First-principles data

DFT-PBEsol predicts that ZrNb2Pt (space group Ama2) (at 1.5 GPa) has a density of states within about 0.2 eV of the Fermi energy of 0.673 states/eV per atom.
r2SCAN+SOC gives the (010) surface of PdTeSe (space group P21/m) (d_slab = 9.8 Å) a density of states within about 0.2 eV of the Fermi energy of 0.346 states/eV per atom.